Au2 Nb1 S6 Ta1 [Pmc21] by PBE => unit cell volume 444.1 Å³, number of formula units Z 2